First-principles data

Q: What does r2SCAN+rVV10 give for In2K2Sb2O in C2/m, monoclinic?
A: The cell volume V (Z = 2) is 400.8 Å³.

Q: What does rVV10 give for Ti2SSe3 in P-1?
A: The unit cell volume is 270.4 Å³ and the number of formula units Z is 2.

Task: estimate the DFT (r2SCAN) result for RuWC in R3m, rhombohedral.
Answer: volume of the unit cell (hexagonal axes, Z = 3) 105.3 Å³

Q: What does DFT-PBE give for TiHfO4 in P2/c, monoclinic?
A: The cell volume V (12 atoms) is 136.6 Å³.

Q: What does AM05 give for FeCuK2H6 in P4/mmm, tetragonal?
A: The unit cell volume is 108.1 Å³ and the number of formula units Z is 1.

Q: What does hybrid DFT (HSE06) give for Sr3SiO5 in P-43m, cubic?
A: The cell volume V is 142.6 Å³ and the number of formula units Z is 1.

Task: estimate the DFT (r2SCAN) result for AlInAu6Sr2 in C2/m, monoclinic.
Answer: volume of the unit cell 483.0 Å³ and number of formula units Z 2

Q: What does r2SCAN+rVV10 give for Fe4Cs7Te8 in R3m, rhombohedral?
A: The cell volume V (hexagonal axes) is 2329 Å³, the number of formula units Z is 3 and the volume per atom is 40.86 Å³.

Task: estimate the GFN1-xTB (tight binding) result for Ti8CN7 in Cmmm, orthorhombic.
Answer: cell volume V (Z = 2) 297.0 Å³ and volume per atom 9.280 Å³

Q: What does DFT (r2SCAN) give for PdNi4Y in F-43m, cubic?
A: The volume of the conventional unit cell (Z = 4) is 325.7 Å³ and the volume per atom is 13.57 Å³.

Task: estimate the DFT (r2SCAN) result for bcc Ag.
Answer: conventional cell volume (2 atoms) 34.88 Å³

Task: estimate the SevenNet-0 (machine-learned potential) result for WHf3O8 in P-4m2, tetragonal.
Answer: conventional cell volume (12 atoms) 133.2 Å³